Fr2PbI2Cl2 (No. 139) / r2SCAN+rVV10 shifted to the HSE06 gap / onset of direct absorption at 1 per μm 3.14 eV / computed onset above band gap 0.01 eV / onset of direct absorption at 10 per μm 4.12 eV / direct absorption at 589 nm 0.00 per μm / efficiency of an ideal solar cell 0.5 μm thick by direct absorption 3.1 %
NaCuO2 (No. 12), 300 K / r2SCAN / lattice thermal conductivity 19 W/(m K) / isotopically pure lattice thermal conductivity 19 W/(m K) / lattice thermal conductivity in 100 nm grains 14 W/(m K) / lattice thermal diffusivity 6.6 mm²/s / isochoric heat capacity 2.83 MJ/(m³ K) / heat capacity weighted anharmonic linewidth percent of frequency 1.9
InBF4 (No. 31) / r2SCAN + SOC / valence spin splitting 0.00 meV / conduction spin splitting 27 meV
Y2RhCuAl4 (No. 38) / r2SCAN / plasma frequency 3.60 eV / rms Fermi velocity 4.82 ×10⁵ m/s / resistivity times mean free path 19.9 ×10⁻¹⁶ Ω m² / lowest plasma frequency 2.52 eV / highest plasma frequency 4.74 eV / resistivity times mean free path along best axis 11.9 ×10⁻¹⁶ Ω m²
Ag2Mg2TeO6 (C2/m) / r2SCAN + SOC / valence spin splitting 0.00 meV / valence spin splitting coefficient α 0.00 eV Å / conduction spin splitting 0.00 meV / conduction spin splitting coefficient α 0.00 eV Å
RhNbO4 (No. 65) / r2SCAN / elastic constant (C11) 512 GPa / elastic constant (C12) 34.9 GPa / elastic constant (C13) 195 GPa / elastic constant (C22) 469 GPa / elastic constant (C23) 159 GPa / elastic constant (C33) 510 GPa
Hf4ZrS8Te2 (P3m1) / rVV10 / density of states within about 0.4 eV of the Fermi level 0.256 states/eV per atom
La7Bi3N2 (No. 139) / r2SCAN+rVV10 / mean interband ε2 from 800 to 2500 nm 22
Li2ZnCl4 (Pnma) / r2SCAN / mean on site force constant (Li) 22 N/m / mean on site force constant (Zn) 131 N/m / mean on site force constant (Cl) 70 N/m
2H-WS2 (P63/mmc), Nb on W's site next to interstitial H / HSE06 / binding energy (positive if they attract) (Fermi level at the valence band's top) 0.80 eV / binding energy (positive if they attract) (Fermi level at mid-gap) 0.80 eV / binding energy (positive if they attract) (between neutral defects) 1.82 eV
Mn5(SO4)(OH)8 (P-1) / HSE06 / computed band gap 3.67 eV
F-43m InAs(110) on P41212 SiO2(100) / r2SCAN+rVV10 with HSE06 band edges / valence offset (film less substrate) 3.35 eV / conduction offset (film less substrate) -3.91 eV
CaAg2Ge (Cmc21) / r2SCAN / mean Bader charge (Ca) 1.41 e / mean Bader charge (Ag) -0.41 e / mean Bader charge (Ge) -0.58 e
ZnTe (No. 181) / r2SCAN+rVV10 / computed least direct gap 1.06 eV / computed band gap with spin-orbit coupling 0.92 eV [experiment: ZnTe (cubic, F-43m): band gap = 2.25 eV (300 K), band gap = 2.26 eV (300 K)]
HfNi9Al2 (No. 123) / r2SCAN / states at the Fermi level 0.59 per eV per atom
BaSbBiO6 (No. 149) / r2SCAN / lowest optical phonon at the zone centre (negative if imaginary) 88.61 cm⁻¹ / mean electronic relative permittivity 3.632 / long-wavelength refractive index (mean over directions) 1.906 / birefringence (extraordinary less ordinary index) -0.229
LaCuW2O8 (No. 2) / r2SCAN / static dielectric constant 14.9
Sr3BN3 (No. 123), substitutional La impurity at the Sr site, lattice site 1a (0 0 0), growth environment most favourable for its incorporation / r2SCAN with HSE06 band edges (remark: further charges may be stable) / formation energy with Fermi level at valence band top (charge +1) -0.98 eV
YInTeO6 (No. 163) / r2SCAN / mean Bader charge (Y) 2.35 e / mean Bader charge (In) 1.99 e / mean Bader charge (Te) 3.44 e / mean Bader charge (O) -1.30 e
Mg4Pt2GaGe (No. 187), (11-20)-oriented surface, 6.5 Å thick film / PBEsol / density of states within about 0.2 eV of the Fermi level 0.422 states/eV per atom
HfRuGa (P-62m) / r2SCAN / states at the Fermi level per eV per atom of its element (Hf 5d) 0.45 / states at the Fermi level per eV per atom of its element (Ru 4d) 0.22 / states at the Fermi level per eV per atom of its element (Ga 4s) 0.015 / states at the Fermi level per eV per atom of its element (Ga 4p) 0.091
Ni2Pd3Cu (No. 123) / r2SCAN / formation energy -0.01 eV/atom
LiMnGe (No. 216), double counting: fixed, bands: r2scan, kelvin: 600 / r2SCAN+DMFT at 600 K with a fixed double counting / magnetic ions' share of the states at the poorer edge of the gap by DMFT, taken as 0 if there is no gap or a wide band sets it 0.00 % / mean lasting moment of the Mn atoms by DMFT 3.50 μB
Y4SeS2 (No. 166), (10-11)-oriented surface, 13.3 Å thick film / r2SCAN / work function 3.43 eV
Tl3TbEr2Te6 (C2/m) / HSE06 (remark: 4f levels left out) / computed band gap 0.96 eV
rutile VO2 / PBEsol+DMFT / largest lasting moment of a d shell in the paramagnet 0.637 μB / largest instantaneous moment of a d shell 1.573 μB
Ti5CuGa3 (No. 193) / r2SCAN / elastic constant (C11) 250 GPa / elastic constant (C12) 93.3 GPa / elastic constant (C13) 46.0 GPa / elastic constant (C33) 251 GPa / elastic constant (C44) 63.7 GPa
Pd2GeO6 (No. 12), 600 K / r2SCAN+rVV10 / median speed (heat carriers along the best direction) 4.1 km/s / median lifetime (heat carriers along the best direction) 8.6 ps
BaYFe4O7 (No. 5) / r2SCAN+U / electron effective mass 38.00 m_e
MgZnTe2 (No. 8), 300 K / r2SCAN+rVV10 / frequency below which heat is carried in 100 nm grains (50%) 48 cm-1 / frequency below which heat is carried in 100 nm grains (90%) 87 cm-1
brownmillerite-type Sr2In2O5, valence-band holes / r2SCAN + SOC / Seebeck coefficient at 600 K (doping 1e+18 per cm³) 597 μV/K / Seebeck coefficient at 600 K (doping 1e+19 per cm³) 398 μV/K / Seebeck coefficient at 600 K (doping 1e+20 per cm³) 201 μV/K / Seebeck coefficient at 600 K (doping 1e+21 per cm³) 38 μV/K
Nb14VW (No. 123) / r2SCAN / elastic constant (C11) 267 GPa / elastic constant (C12) 134 GPa / elastic constant (C13) 133 GPa / elastic constant (C33) 262 GPa / elastic constant (C44) 26.7 GPa / elastic constant (C66) 22.1 GPa